{"compound": "CsMnCl3·2H2O", "space_group": "Pcca", "method": "r2SCAN+U", "electron density of states mass [m_e]": 0.45, "effective density of conduction states at 300 K [per cm³]": 7.5e+18, "distance to the next conduction band of its spin [eV]": 0.18, "hole mass [m_e]": 19, "hole density of states mass [m_e]": 15, "effective density of valence states at 300 K [per cm³]": 1.5e+21}
{"compound": "wurtzite gallium mononitride", "space_group": "P6_3mc", "system": "Y-on-Ga substitution (Y(Ga))", "method": "HSE06", "remark": "shallow levels aren't counted", "only stable charge [e]": 0}
{"compound": "Mg8ZnN6", "space_group": "P63/mcm", "system": "at 300 K", "method": "r2SCAN", "isochoric heat capacity [MJ/(m³ K)]": 2.52, "cubic forces at classical thermal displacements percent of harmonic": 16}
{"compound": "MoAl3", "space_group": "C2/m", "system": "at 300 K", "method": "r2SCAN", "median free path (heat carriers) [nm]": 40, "median speed (heat carriers) [km/s]": 4.1, "median lifetime (heat carriers) [ps]": 8.3}
{"compound": "Cd3Te2S", "space_group": "P3m1", "method": "r2SCAN", "volume [Å³ per atom]": 32}
{"compound": "InHfPSe6", "space_group": "P-1", "method": "r2SCAN+rVV10", "formation energy [eV per atom]": -0.7}
{"compound": "delafossite silver aluminium oxide", "space_group": "R-3m", "system": "Cl-on-O substitution (Cl(O))", "method": "HSE06", "remark": "further charges may be stable", "transition level above valence band (+1/0) [eV]": 2.73, "transition level below conduction band (+1/0) [eV]": 0.07}
{"compound": "La8MgN5", "space_group": "C2/m", "method": "r2SCAN", "remark": "metallic, and in good metals electrons carry most of the heat", "minimum lattice thermal conductivity [W/(m K)]": 0.56}
{"compound": "SrMnAs", "space_group": "P4/nmm", "method": "HSE06+D3(BJ)", "remark": "not the ground state; doubtful: it relaxed to a cell whose proportions differ from the given one's by over 8%", "lowest optical phonon at the zone centre (negative if imaginary) [cm⁻¹]": 92.70}
{"compound": "Si2(CN2)N2", "space_group": "Aea2", "system": "interstitial Ta, in equilibrium with the phases into which the crystal would decompose", "method": "r2SCAN with HSE06 band edges", "remark": "further charges may be stable", "formation energy with Fermi level in mid gap [eV]": 5.49}
{"compound": "SnNb3(PO4)6", "space_group": "R3", "method": "r2SCAN", "energy above hull [meV/atom]": 0.0, "cohesive energy [eV/atom]": 5.78, "density [g/cm³]": 3.31, "formation energy with spin-orbit coupling [eV/atom]": -2.516}
{"compound": "chalcopyrite zinc germanium diarsenide", "space_group": "I-42d", "system": "neutral Zn vacancy defect (Vac(Zn))", "method": "r2SCAN+rVV10", "change of the net moment by a vacancy [μB]": 0.00}
{"compound": "Ta4MnCo", "space_group": "I422", "method": "r2SCAN with spin–orbit coupling", "orbital moments (spins along c, Ta) [μB]": -0.019, "orbital moments (spins along c, Co) [μB]": 0.071, "orbital moments (spins along a, Mn) [μB]": -0.034, "orbital moments (spins along a, Co) [μB]": 0.055}
{"compound": "Ca3AsCl3", "space_group": "Pm-3m", "method": "r2SCAN", "bulk modulus [GPa]": 41}
{"compound": "Pb3Ga3Ge2SbO14", "space_group": "P321", "method": "r2SCAN", "elastic constant (C11) [GPa]": 141, "elastic constant (C12) [GPa]": 70.7, "elastic constant (C13) [GPa]": 70.9, "elastic constant (C33) [GPa]": 180, "elastic constant (C44) [GPa]": 43.8, "elastic constant (C14) [GPa]": -5.6}
{"compound": "BaPd2Zn", "space_group": "R-3m", "method": "r2SCAN", "states at the Fermi level [per eV per atom]": 0.37}
{"compound": "Sc4CoPt3", "space_group": "I4/mmm", "method": "r2SCAN with spin–orbit coupling", "orbital moments (spins along c, Co) [μB]": 0.047, "orbital moments (spins along a, Co) [μB]": 0.048}
{"compound": "K6CuSi2O8", "space_group": "P-1", "method": "r2SCAN", "elastic constant (C24) [GPa]": 7.7, "elastic constant (C25) [GPa]": -3.3, "elastic constant (C26) [GPa]": -14.5, "elastic constant (C34) [GPa]": 7.8, "elastic constant (C35) [GPa]": -0.5, "elastic constant (C36) [GPa]": -0.7}
{"compound": "TaFe2Pt", "space_group": "I-4m2", "method": "r2SCAN", "field gradient's asymmetry (Ta)": 0.00}
{"compound": "ThCr2Si2-type BaCo2As2", "space_group": "I4/mmm", "system": "(101) surface, ending in half a plane of Ba over Co", "method": "r2SCAN", "tensile surface stress averaged over directions [N/m]": 0.0}
{"compound": "Sr3Sb4S9", "space_group": "Pna2_1", "method": "r2SCAN+rVV10", "energy above hull [meV/atom]": 0.0, "cohesive energy [eV/atom]": 3.96, "density [g/cm³]": 4.30, "formation energy with spin-orbit coupling [eV/atom]": -1.161}
{"compound": "BaSrAg2Bi2", "space_group": "P-3m1", "method": "r2SCAN+rVV10", "quadrupole coupling size (Bi) [MHz]": 332, "highest NQR line (Bi) [MHz]": 55.4}
{"compound": "lutetium hydride oxide", "space_group": "P2_1/c", "method": "r2SCAN", "electronic permittivity by r2SCAN": 4.09}
{"compound": "glassy Hf0.51Sc0.49O1.755", "method": "r2SCAN+rVV10", "remark": "a learned potential made the glass; this method failed its lab check; its conductivities tend to be low", "Allen-Feldman thermal conductivity at 300 K [W/(m K)]": 0.930, "thermal diffusivity at 300 K [mm²/s]": 0.359}